Simulation summary

r2SCAN meta-GGA run on orthorhombic Cr3Co13 (Amm2) finished: E above hull = 132 meV/atom, cohesive energy = 4.36 eV atom⁻¹, electronic DOS g(EF) = 0.67 per eV per atom, band-structure Sommerfeld coefficient γ_band = 25.1 mJ/(mol K²), calculated density = 8.50 g/cc
PBEsol+DMFT run on trigonal PdZnSb2 (P-3m1) finished: Sommerfeld coefficient γ = 3.472 mJ/(mol K²)
DFT (PBEsol) run on n = 2 Ruddlesden–Popper Sr3Ti2O7 finished: lowest optical phonon frequency at Γ (imaginary shown as negative) = 83.93 cm^-1, linear CTE α_avg (300 K) = 11.99 ppm/K, basal-plane linear expansion coefficient α⊥ at 300 K = 13.23 ppm/K, linear expansion coefficient α∥c at 300 K = 9.529 ppm/K, macroscopic Grüneisen parameter at 300 K = 2.062, molar heat capacity at constant pressure and 300 K = 251.0 J/(mol K)
r2SCAN meta-GGA run on orthorhombic Mg2RuB6 (Pbam) finished: E above hull = 0.0 meV/atom, cohesive energy = 5.48 eV atom⁻¹, electronic DOS g(EF) = 0.24 per eV per atom, band-structure Sommerfeld coefficient γ_band = 5.04 mJ/(mol K²), calculated density = 4.24 g/cc
PBEsol+DMFT run on rhombohedral Co2Ni3 (R-3m), (10-11) facet, thickness t = 8.4 Å finished: Sommerfeld coefficient γ = 125.10 mJ/(mol K²)
r2SCAN+rVV10 run on amorphous C74H26 at 2.630 g/cm³ (remark: a learned potential made the glass; the glass is under strong stress) finished: vibrational entropy (300 K) = 0.432 k_B per atom, zero-point energy = 214 meV/atom
DFT (PBEsol) run on cubic Pt4In7Sn (P-43m) finished: linear CTE α_avg (300 K) = 11.96 ppm/K, macroscopic Grüneisen parameter at 300 K = 2.024, molar heat capacity at constant pressure and 300 K = 301.3 J/(mol K), S at 298.15 K = 514.6 J/(mol K)
r2SCAN+rVV10 run on monoclinic Ba6P3S (P2_1/c) finished: E above hull = 108 meV/atom, cohesive energy = 4.06 eV atom⁻¹, electronic DOS g(EF) = 0.30 per eV per atom, band-structure Sommerfeld coefficient γ_band = 7.1 mJ/(mol K²), calculated density = 4.20 g/cc
PBEsol+DMFT run on orthorhombic MnIr5 (Cmmm) finished: Sommerfeld coefficient γ = 27.378 mJ/(mol K²)
r2SCAN+U run on Cs2UBr6 (Fm-3m) finished: isochoric molar heat capacity at 50 K = 153.9 J/(mol K), isochoric molar heat capacity at 100 K = 196.2 J/(mol K), isochoric molar heat capacity at 200 K = 216.0 J/(mol K), isochoric molar heat capacity at 298 K = 220.5 J/(mol K), isochoric molar heat capacity at 600 K = 223.2 J/(mol K), isochoric molar heat capacity at 1000 K = 224.1 J/(mol K)
r2SCAN meta-GGA run on trigonal Zr3Ni8Au (P3m1) finished: E above hull = 31 meV/atom, cohesive energy = 5.24 eV atom⁻¹, electronic DOS g(EF) = 0.72 per eV per atom, band-structure Sommerfeld coefficient γ_band = 20.4 mJ/(mol K²), calculated density = 9.69 g/cc, formation energy with SOC = -0.435 eV atom⁻¹
r2SCAN meta-GGA run on orthorhombic TaW5Mo2 (Pbam) finished: E above hull = 6 meV/atom, cohesive energy = 7.45 eV atom⁻¹, electronic DOS g(EF) = 0.39 per eV per atom, band-structure Sommerfeld coefficient γ_band = 7.36 mJ/(mol K²), calculated density = 16.71 g/cc, formation energy with SOC = -0.065 eV atom⁻¹
r2SCAN+rVV10 run on amorphous Ge38Sb29Se33 (remark: a learned potential made the glass) finished: vibrational entropy (300 K) = 5.02 k_B per atom, zero-point energy = 24.6 meV/atom
PBEsol+DMFT run on monoclinic Sr2Ni2As2N (C2/m), +2% [001] uniaxial strain finished: Sommerfeld coefficient γ = 11.767 mJ/(mol K²)
r2SCAN meta-GGA run on hexagonal YPt6Ga4 (P-6m2) finished: E above hull = 8 meV/atom, cohesive energy = 5.37 eV atom⁻¹, electronic DOS g(EF) = 0.43 per eV per atom, band-structure Sommerfeld coefficient γ_band = 11.2 mJ/(mol K²), calculated density = 14.21 g/cc, formation energy with SOC = -0.824 eV atom⁻¹
PBEsol+DMFT run on orthorhombic WRuCoIr (Pmmm) finished: Sommerfeld coefficient γ = 5.092 mJ/(mol K²)
r2SCAN meta-GGA run on Ba2PdScO6 (Fm-3m) finished: E above hull = 8 meV/atom, cohesive energy = 5.32 eV atom⁻¹, electronic DOS g(EF) = 0.52 per eV per atom, band-structure Sommerfeld coefficient γ_band = 12.3 mJ/(mol K²), calculated density = 6.42 g/cc
r2SCAN meta-GGA run on Dy6Zn23 (Fm-3m) finished: E above hull = 18 meV/atom, electronic DOS g(EF) = 0.31 per eV per atom, band-structure Sommerfeld coefficient γ_band = 21.5 mJ/(mol K²), calculated density = 8.37 g/cc
r2SCAN meta-GGA run on tetragonal Ta2MnB2 (P4/mbm) finished: E above hull = 10 meV/atom, cohesive energy = 7.00 eV atom⁻¹, electronic DOS g(EF) = 0.41 per eV per atom, band-structure Sommerfeld coefficient γ_band = 4.80 mJ/(mol K²), calculated density = 13.01 g/cc, formation energy with SOC = -0.700 eV atom⁻¹
DFT (PBEsol) run on MgBe2As2 (P-3m1) finished: lowest optical phonon frequency at Γ (imaginary shown as negative) = 96.80 cm^-1, linear CTE α_avg (300 K) = 12.28 ppm/K, basal-plane linear expansion coefficient α⊥ at 300 K = 10.72 ppm/K, linear expansion coefficient α∥c at 300 K = 15.39 ppm/K, macroscopic Grüneisen parameter at 300 K = 1.321, molar heat capacity at constant pressure and 300 K = 107.80 J/(mol K)
r2SCAN meta-GGA run on orthorhombic Sc3CoGe2 (Pnma) finished: E above hull = 44 meV/atom, cohesive energy = 4.84 eV atom⁻¹, electronic DOS g(EF) = 0.43 per eV per atom, band-structure Sommerfeld coefficient γ_band = 6.12 mJ/(mol K²), calculated density = 5.12 g/cc
PBEsol+DMFT run on monoclinic Rh3VAs4 (Pm) finished: Sommerfeld coefficient γ = 27.680 mJ/(mol K²)
PET-OMAD-S (machine-learned potential) run on tetragonal Al5P2As2Sb (I-4m2) finished: lowest optical phonon frequency at Γ (imaginary shown as negative) = 61.32 cm^-1, linear CTE α_avg (300 K) = 3.213 ppm/K, macroscopic Grüneisen parameter at 300 K = 0.423, molar heat capacity at constant pressure and 300 K = 217.9 J/(mol K), S at 298.15 K = 274.2 J/(mol K)
r2SCAN meta-GGA run on Mg6Pt5Au (Cmmm) finished: E above hull = 10 meV/atom, cohesive energy = 4.36 eV atom⁻¹, electronic DOS g(EF) = 0.22 per eV per atom, band-structure Sommerfeld coefficient γ_band = 6.2 mJ/(mol K²), calculated density = 11.59 g/cc, formation energy with SOC = -0.824 eV atom⁻¹
PBEsol+DMFT run on CoCuIn (I4mm), at 8 GPa finished: Sommerfeld coefficient γ = 5.316 mJ/(mol K²)
r2SCAN meta-GGA run on Zn-doped Ag9In4 (Zn on 4/36 Ag sites) finished: volume change relative to the constituent elements = -6.21 %, ΔfH = -0.0523 eV/atom, formation energy relative to competing phases = -0.000082 eV/atom
PBEsol+DMFT run on cubic Nb6AlSb (Pm-3) finished: Sommerfeld coefficient γ = 36.632 mJ/(mol K²)
r2SCAN+rVV10 run on K8SnSb4 (Fd-3m) finished: isochoric molar heat capacity at 50 K = 181 J/(mol K), isochoric molar heat capacity at 100 K = 273 J/(mol K), isochoric molar heat capacity at 200 K = 311 J/(mol K), isochoric molar heat capacity at 298 K = 317 J/(mol K), isochoric molar heat capacity at 600 K = 322 J/(mol K), isochoric molar heat capacity at 1000 K = 324 J/(mol K)
r2SCAN meta-GGA run on Sc2AuSe (R-3m) finished: E above hull = 82 meV/atom, cohesive energy = 4.77 eV atom⁻¹, electronic DOS g(EF) = 0.48 per eV per atom, band-structure Sommerfeld coefficient γ_band = 4.48 mJ/(mol K²), calculated density = 7.22 g/cc, formation energy with SOC = -1.289 eV atom⁻¹
PBEsol+DMFT run on D019 Fe3Ga (P63/mmc), +1.5% biaxial strain in the (0001) plane finished: Sommerfeld coefficient γ = 92.68 mJ/(mol K²)
r2SCAN meta-GGA run on Sr2MnRh2 (Immm) finished: E above hull = 12 meV/atom, cohesive energy = 3.82 eV atom⁻¹, electronic DOS g(EF) = 0.43 per eV per atom, band-structure Sommerfeld coefficient γ_band = 5.10 mJ/(mol K²), calculated density = 6.26 g/cc
r2SCAN+rVV10 run on orthorhombic Ba5P2O2 (Fmmm) finished: vibrational entropy at 50 K = 70.2 J/(mol K), vibrational entropy at 100 K = 159.3 J/(mol K), vibrational entropy at 200 K = 285.3 J/(mol K), vibrational entropy at 298 K = 368.1 J/(mol K), vibrational entropy at 600 K = 520.2 J/(mol K), vibrational entropy at 1000 K = 633.6 J/(mol K)